Simulation summary

Within r²SCAN with HSE06 band edges, vanadium substituting for Sn in Cu₂MgSnS₄ (space group I4̄2m, no. 121) is found to have a donor level (+1/0) above Ev of 0.49 eV, a donor level (+1/0) below Ec of 0.98 eV, an acceptor level (0/−1) above Ev of 1.14 eV and an acceptor level (0/−1) below Ec of 0.34 eV.
Mg₂Ru₂P (space group P4/mbm, no. 127) was studied in PET-OMAD-S (machine-learned potential), where its minimum optical phonon frequency ω_min at the Γ point (imaginary modes negative) equals 103.0 cm-1.
The (110) face of olivine NaYGeO₄ (terminated by 2 O, with GeO₂ beneath) was studied in r2SCAN, where its calculated surface band gap equals 2.17 eV.
Sb₂AlP₂As (space group I4/mmm, no. 139) was studied in PBEsol, where its ΔHf equals -0.02 eV per atom.
Within r2SCAN, FeCo₃Pt (space group P2₁/m, no. 11) is found to have a plasma energy of 5.38 eV, an rms Fermi velocity ⟨v_F²⟩^(1/2) of 4.54 ×10⁵ m/s, a figure of merit ρ0λ of 10.5 ×10⁻¹⁶ Ω m², a plasma frequency along the direction where it is lowest of 5.21 eV, a maximum plasma energy ħω_p of 5.60 eV and a ρλ product along the best axis of 7.86 ×10⁻¹⁶ Ω m².
BiGa₂Te₄ (space group I4/m, no. 87) was studied in r²SCAN+rVV10, where its closest Ga–Te contact distance equals 2.64 angstrom and its closest Bi–Te contact distance equals 3.16 angstrom.
Within HISS, Sr₂Y₂AgAuSe₆ (space group Amm2, no. 38) is found to have a calculated Eg of 2.49 eV.
Within r²SCAN+rVV10, glassy Te-As (47 at.% As, balance Te) (remark: a learned potential made the glass) is found to have a mass density (ρ) of 5.345 g/cm3, a mean coordination number (MCN) of 2.52, a mean nearest-neighbour bond distance of 2.640 angstrom and an E_form of 0.116 eV per atom.
Mn (space group P4₁32, no. 213) was studied in r2SCAN, where its single-axis rms displacement u_rms (Mn, 298 K) equals 0.079 angstrom.
Ca₃Co₂Te₂O₁₂ (space group P1, no. 1) was studied in r²SCAN+U, where its V/N equals 11.8 Å³ per atom.
Within PBEsol, CoPd₃ (space group P4/nmm, no. 129) is found to have an aggregate shear-wave velocity VS of 2.525 km/s and an elastic-constant Debye temperature TD of 353.8 K.
Ca2Zn4GaGe3 (space group P-4m2) was studied in r2SCAN, where its modulus of rigidity (G) equals 28.6 GPa, its modulus of elasticity in tension equals 75.5 GPa, its Poisson ratio (ν) equals 0.32, its calculated density equals 5.53 g/cm3 and its bulk modulus (K) equals 69.5 GPa.